DFT results

r2SCAN run on orthorhombic Mg2MnRh3 (No. 65) finished: states at the Fermi level per eV per atom of its element (Mn 3d) = 0.41, states at the Fermi level per eV per atom of its element (Rh 4d) = 0.57
r²SCAN+rVV10 with HSE06 band edges run on monoclinic Sb4(P2Se6)3 (No. 14), V_{P}, Wyckoff position 4e (0.25, 0.65, 0.69), at the chemical potential limit most favorable to the defect finished: formation energy with Fermi level in mid gap = 1.11 eV
r2SCAN run on hexagonal Ti10Ge3As3 (No. 189) finished: London penetration depth without defects in r2SCAN, with any correction for spin-orbit coupling = 97 nm, coherence length without defects in r2SCAN, with any correction for spin-orbit coupling = 1159 nm, product of λ and the phonons' mean square energy = 188 meV², logarithmic mean energy of the phonons that couple in r2SCAN, with any correction for spin-orbit coupling = 18.1 meV
r²SCAN+U and HSE06 run on monoclinic NiTi2O2(PO4)2 (No. 14) finished: highest polar longitudinal frequency = 1220 cm-1
r²SCAN+rVV10 run on Ag2TeCl6 (R-3) finished: isochoric specific heat at 298 K = 0.387 J/(g K)
r2SCAN run on trigonal Hf2Rh3In (No. 164) finished: volume = 16.9 Å³ per atom
r2SCAN run on A15 Mo3Sn finished: mean Bader basin volume (Mo) = 16.1 Å³, mean Bader basin volume (Sn) = 17.7 Å³
r²SCAN+rVV10 run on film of MgGeAs2(110) on LaOF(100) finished: work of separation = 1.33 J/m², shortest distance across = 1.85 Å, interface dipole = 2.51 eV
r2SCAN run on orthorhombic ScAsSe (No. 62) finished: formation energy = -1.36 eV per atom
r²SCAN+rVV10 run on C4H5GdN2O7S (P21/c) finished: net magnetic moment = 0.35 μB per atom
evGW0 run on CdTe (R3m) finished: theoretical band gap = 1.97 eV [experimental value: CdTe (F-43m): band gap = 1.4 eV (p-type electrode)]
r²SCAN+rVV10 run on ZrGeTe3 (Pnma) finished: energy above hull = 57 meV/atom, cohesive energy = 4.13 eV/atom, density = 5.71 g/cm³, formation energy with spin-orbit coupling = -0.614 eV/atom
HSE06 run on orthorhombic LiCaBi (No. 62) finished: theoretical band gap = 1.10 eV
PBEsol run on rhombohedral Zr3BN (No. 148) finished: lowest optical phonon at the zone centre (negative if imaginary) = 126.7 cm⁻¹, resistivity from phonons at 300 K (in the basal plane) = 93.40 μΩ cm, resistivity from phonons at 300 K (along c) = 94.77 μΩ cm, electron-phonon coupling constant λ = 0.636, electrons' mean free path at 300 K = 2.298 nm
r²SCAN+rVV10 run on trigonal BiSiTe3 (No. 162) finished: mean electron effective mass = 0.28 electron masses
r²SCAN+rVV10 run on rhombohedral ordered SrSe0.5S0.5 (No. 166) finished: lattice thermal conductivity along a at 300 K by the Boltzmann equation in r2SCAN = 8.29 W/(m K), lattice thermal conductivity along b at 300 K by the Boltzmann equation in r2SCAN = 8.29 W/(m K), lattice thermal conductivity along c at 300 K by the Boltzmann equation in r2SCAN = 8.53 W/(m K), free path beyond which half of the heat is carried at 300 K by the Boltzmann equation in r2SCAN = 35.7 nm, mean lattice thermal conductivity with one isotope of each element at 300 K by the Boltzmann equation in r2SCAN = 8.55 W/(m K), share of the heat-carrying phonons' scattering that is by four-phonon collisions at 300 K by the Boltzmann equation in r2SCAN = 9.6 %
r²SCAN with HSE06 band edges run on Ga2AsP(110) contacted by Zr (remark: this method failed a lab check: a barrier's change between two contacts on one III–V crystal; this method failed a lab check: a barrier's change between two nitrides or other such compounds on Si or Ge) finished: electron barrier = 0.988 eV, hole barrier = 0.820 eV
r2SCAN run on Na5Co2S4Br (I4mm) finished: rms displacement at 298 K (Na, c) = 0.155 Å, rms displacement at 298 K (Na, perpendicular to c) = 0.148 Å, rms displacement at 298 K (Co, c) = 0.105 Å, rms displacement at 298 K (Co, perpendicular to c) = 0.108 Å, rms displacement at 298 K (S, c) = 0.108 Å, rms displacement at 298 K (S, perpendicular to c) = 0.111 Å
HSE06 run on Ti(CO3)2 (P21/c), (001) surface, ending in half a plane of O over C, 2 O, Ti, 2 O, C and 2 O, from the bulk band edges finished: surface electron affinity = 5.96 eV
HSE06 + spin-orbit coupling run on layered perovskite calcium pyroniobate (No. 4), holes (remark: The holes are so heavy that they may hop rather than move in bands, which the calculation assumes) finished: Seebeck coefficient at 600 K (doping 1e+18 per cm³) = 784 μV/K, Seebeck coefficient at 600 K (doping 1e+19 per cm³) = 586 μV/K, Seebeck coefficient at 600 K (doping 1e+20 per cm³) = 388 μV/K, Seebeck coefficient at 600 K (doping 1e+21 per cm³) = 190 μV/K
r2SCAN run on orthorhombic Ti2FeRu2Rh3B2 (No. 55) finished: resistivity times mean free path along worst axis = 63.7 ×10⁻¹⁶ Ω m², spin polarisation of current = 14 %
r²SCAN+rVV10 run on orthorhombic FrCsPtSb2 (No. 63) finished: theoretical band gap = 0.93 eV
r²SCAN+rVV10 run on amorphous 57.1SnO2-37ZnO-5.8In2O3 (mol%) (remark: a learned potential made the glass) finished: density = 6.459 g/cm³, Young's modulus = 120.041 GPa, mean coordination of the cations = 5.408, mean bond length = 2.063 Å, formation energy = -1.722 eV/atom
r2SCAN run on orthorhombic Ag5Au6Sb (No. 71) finished: volume = 18.0 Å³ per atom
r2SCAN run on hexagonal YNiAl (No. 189) finished: interband ε2 (3 eV) = 13, interband ε2 (5 eV) = 6.7
r2SCAN run on monoclinic KBrF5 (No. 15) finished: formation energy = -1.55 eV per atom
r²SCAN + spin-orbit coupling run on monoclinic Ag2HgSiTe3Se (No. 8) (remark: The undoped crystal's own electrons and holes change the coefficient by 10 μV/K or more up to 10¹⁸ per cm³ at 600 K and up to 10¹⁹ at 900 K, and the second set's often at heavier doping and lower temperature too. Those values, of which some even have their sign reversed, hang on the gap, and on giving electrons and holes the same relaxation time. r2SCAN usually makes a gap too narrow. HSE06 gives these bands a gap of 0.83 eV) finished: undoped Seebeck coefficient (best conducting, 300 K) = -116 μV/K, undoped Seebeck coefficient (best conducting, 600 K) = -160 μV/K, undoped Seebeck coefficient (best conducting, 900 K) = -184 μV/K, undoped Seebeck coefficient (second, 300 K) = -203 μV/K, undoped Seebeck coefficient (second, 600 K) = -205 μV/K, undoped Seebeck coefficient (second, 900 K) = -231 μV/K
r2SCAN run on orthorhombic Au4Zn2In (No. 63) finished: field gradient Vzz (Zn) = -3.95 ×10²¹ V/m², field gradient's asymmetry (Zn) = 0.12, quadrupole coupling size (Zn) = 11.6 MHz, highest NQR line (Zn) = 3.48 MHz, field gradient Vzz (In) = 19.1 ×10²¹ V/m², field gradient's asymmetry (In) = 0.32
r2SCAN run on rhombohedral SrGeF (No. 166) (remark: without LO-TO splitting) finished: highest zone-center phonon frequency = 281 cm⁻¹
r²SCAN+rVV10 with HSE06 band edges run on triclinic K2Au2SnS4 (No. 2), Ba_{Au}, 2i site, fractional coordinates 0.47, 0.28, 0.18, growth regime where this defect forms most readily finished: formation energy with Fermi level at valence band top (charge +1) = 0.65 eV, formation energy with Fermi level at valence band top (charge -1) = 4.68 eV
r²SCAN+rVV10 run on C17H10ClN3O2 (P-1) finished: nearest neighbours (C–H) = 1.08 Å, nearest neighbours (C–O) = 1.21 Å, nearest neighbours (N–N) = 1.30 Å, nearest neighbours (C–C) = 1.36 Å, nearest neighbours (C–N) = 1.36 Å, nearest neighbours (C–Cl) = 1.74 Å
HSE06 run on cubic ordered Cd0.75Zn0.25S (No. 215), F_{S} (remark: further charges may be stable) finished: transition level above valence band (+1/-1) = 2.28 eV, transition level below conduction band (+1/-1) = 0.05 eV